According to GGA-PBE, Pu2C3-type Y2C3 has a total spin moment of 0.00 μB/formula unit.
At the r²SCAN+U level, monoclinic CePO4 in P21/m, no. 11 (remark: the magnetic order is undecided) shows a total spin moment per formula unit of 1.00 μB.
At the HISS level, tetragonal HfCoPt2 intermetallic in P4/mmm, no. 123 (remark: other calculations of this phase find no net moment) shows a net magnetic moment of 1.37 μB per formula unit.
At the HSE level, tetragonal barium titanium niobium oxide BaTi2Nb2O6 in P4/mmm, no. 123 shows a net moment per formula unit of 0.00 μB.
At the r²SCAN level, orthorhombic francium lithium magnesium iodide FrLiMgI4 in I222, no. 23 shows a magnetic moment of 0.00 μB/formula unit.
According to r²SCAN, rhombohedral scandium indium oxide ScInO3 in R-3, no. 148 has a total spin moment of 0.00 μB per formula unit.
According to r²SCAN, orthorhombic lanthanum osmium rhodium boride La2Os2Rh3B4 in Fmmm, no. 69 has a net magnetic moment of 0.00 μB per formula unit.
At the rVV10 level, trigonal vanadium zirconium platinum sulfide VZrPtS6 in P3m1, no. 156 (remark: another spin order may be lower) shows a net moment of 1.06 μB/formula unit.
At the vdW-DF-cx level, orthorhombic Pd3CoPtNi7 intermetallic in Pmm2, no. 25 (remark: another spin order may be lower) shows a net moment per formula unit of 7.95 μB.
According to r²SCANh, Zn3Al2S6 in R3 has a total magnetic moment of 0.00 μB/formula unit.
At the r²SCAN+rVV10 level, monoclinic mercury cadmium phosphide HgCdP4 in P21/c, no. 14 shows a net moment per formula unit of 0.00 μB.
At the HSE06+D3 level, arsenolite (As4O6) in Fd-3m, no. 227 shows a magnetic moment of 0.00 μB per formula unit.
At the r²SCAN level, Ba3Fe2S6 in I4/mmm (remark: not the ground state) shows a magnetic moment of 9.12 μB/formula unit.
According to GGA-PBEsol, orthorhombic CuSiO3 in Pmma, no. 51 (remark: not the ground state) has a magnetic moment per formula unit of 1.0 μB.
According to r²SCAN+rVV10, tetragonal Cd2GeSiAs4 in I-4, no. 82 has a total spin moment of 0.00 μB/formula unit.
According to r²SCAN, wurtz-stannite Ag2HgGeS4 has a total spin moment per formula unit of 0.00 μB.